Calculated properties

- VRh3 contact to Ge(001): r2SCAN with HSE06 band edges (remark: this method failed its lab check) electron barrier 0.70 eV, hole barrier -0.04 eV
- In-doped NiGe(212)/Ge(001) interface (In on Ge site), at a coverage of 1.55 × 10¹⁴ atoms cm⁻²: HSE06 hybrid DFT (remark: an idealized interface; the same calculation in r2SCAN failed its lab check) electron barrier 0.65 eV, hole barrier 0.09 eV
- WSi2 contact to GaP(110): r2SCAN with HSE06 band edges (remark: this method failed a lab check: a barrier's change between two contacts on one III–V crystal; this method failed a lab check: a barrier's change between two nitrides or other such compounds on Si or Ge) electron barrier 1.14 eV, hole barrier 1.09 eV
- Pm-3m HfRu(110) contact to I4_1/a SrAu2O4(112): r2SCAN+rVV10 with HSE06 band edges (remark: this method failed a lab check: a barrier's change between two metals on one substrate) electron barrier 2.05 eV, hole barrier 1.08 eV
- K on AlSb(001): r2SCAN with HSE06 band edges (remark: this method failed a lab check: a barrier's change between two contacts on one III–V crystal; this method failed a lab check: a barrier's change between two nitrides or other such compounds on Si or Ge) electron barrier 0.74 eV, hole barrier 0.83 eV
- HfRu on InGaP2(110): r2SCAN with HSE06 band edges (remark: this method failed its lab check) electron barrier 0.67 eV, hole barrier 1.06 eV
- Fm-3m PtIn2(111) contact to P6_3/mmc GaS(0001): r2SCAN+rVV10 with HSE06 band edges (remark: this method failed a lab check: a barrier's change between two metals on one substrate) electron barrier 0.231 eV, hole barrier 2.05 eV
- W(110) bonded to La2SiO5(−101) (X1 oxyorthosilicate type): r2SCAN+rVV10 with HSE06 band edges electron barrier 2.40 eV
- Fm-3m Cu(100) contact to Pna2_1 CdP2(010), coincidence cell 3: r2SCAN+rVV10 with HSE06 band edges (remark: this method failed a lab check: a barrier's change between two metals on one substrate) electron barrier 1.35 eV, hole barrier 0.765 eV; vs lab value: Cu on CdP2: Schottky barrier for electrons 1.15 eV (single crystal, 2e+16 carriers per cm³, n-type, metal deposited in vacuum, cleaved surface)
- Ccce AuSn4(010) contact to Pm-3m BaZrO3(100): r2SCAN+rVV10 with HSE06 band edges (remark: this method failed a lab check: a barrier's change between two metals on one substrate) electron barrier 1.46 eV, hole barrier 3.22 eV
- Pmmn CuTe(001) on F-43m AlAs(110): r2SCAN+rVV10 with HSE06 band edges (remark: this method failed a lab check: a barrier's change between two metals on one substrate) electron barrier 1.45 eV, hole barrier 0.531 eV
- Cd(0001) bonded to TiO2(001) (anatase structure): r2SCAN+rVV10 with HSE06 band edges electron barrier 0.06 eV
- Cmcm ScGe(010) contact to P4_2/mbc PdSe(001): r2SCAN+rVV10 with HSE06 band edges (remark: this method failed a lab check: a barrier's change between two metals on one substrate) electron barrier 0.0919 eV, hole barrier 0.816 eV
- NbN contact to CdZnTe2(001): r2SCAN with HSE06 band edges (remark: this method failed a lab check: a barrier's change between two contacts on one III–V crystal; this method failed a lab check: a barrier's change between two nitrides or other such compounds on Si or Ge) electron barrier 1.22 eV
- GaN channel with an a-B2Hf2O7 dielectric: r2SCAN with hybrid band edges (remark: a learned potential made the glass; this method failed a lab check: barrier for electrons) electron barrier 2.79 eV
- Yb3Ge5 contact to AlGaSb2(001): r2SCAN with HSE06 band edges (remark: this method failed a lab check: a barrier's change between two contacts on one III–V crystal; this method failed a lab check: a barrier's change between two nitrides or other such compounds on Si or Ge) electron barrier 0.69 eV, hole barrier 0.16 eV